Simulation summary

## PdAl2 in Fm-3m, cubic, at 4 GPa
GGA-PBEsol results
DOS near E_F (about ±0.2 eV): 0.377 states/eV per atom
Fermi-surface average of v_F: 10.68 10⁵ m/s

## CSi3 in P-6m2, hexagonal, (0001) plane strained biaxially by +1.5%
DFT-LDA results
DOS near E_F (about ±0.2 eV): 0.140 states/eV per atom

## La4PAsSb2 in P2/m
GGA-PBEsol results
DOS near E_F (about ±0.2 eV): 0.149 states/eV per atom

## iron diantimonide in Pnnm, orthorhombic
OFR2 results
DOS near E_F (about ±0.2 eV): 0.264 states/eV per atom

## LaSc2In3 in P4/mmm, tetragonal
PBEsol+SOC results
DOS near E_F (about ±0.2 eV): 0.667 states/eV per atom

## (101)-oriented Pd5Cu4 surface in I4/mmm, tetragonal, 13.4 Å thick
HSE06 hybrid DFT results
DOS near E_F (about ±0.2 eV): 0.392 states/eV per atom

## Mg5Cu in P-62m, hexagonal
rVV10 results
DOS near E_F (about ±0.2 eV): 0.291 states/eV per atom

## Ti3Al5 in P4/mmm
r2SCAN meta-GGA results
DOS near E_F (about ±0.2 eV): 0.612 states/eV per atom

## RuCuAl2 in P63mc, hexagonal
TM results
remark: doubtful
DOS near E_F (about ±0.2 eV): 0.452 states/eV per atom

## nickel trialuminide in Pmmm, orthorhombic, (001) plane strained biaxially by +1.6%
DFT-LDA results
DOS near E_F (about ±0.2 eV): 0.397 states/eV per atom
Fermi-surface average of v_F: 7.651 10⁵ m/s
mean in-plane normal stress in the tension-positive convention: 1.085 GPa

## ZrMnGe, (001)-oriented slab, thickness: approx. 14 Å, indexing: ordered cell, substitution: Ta for outermost Zr
HSEsol results
DOS near E_F (about ±0.2 eV): 0.349 states/eV per atom
DOS spin polarization near E_F: -0.43 %
largest on-site spin moment: 2.932 μ_B

## Sn6SiC in P3m1, trigonal
HISS+SOC results
DOS near E_F (about ±0.2 eV): 0.118 states/eV per atom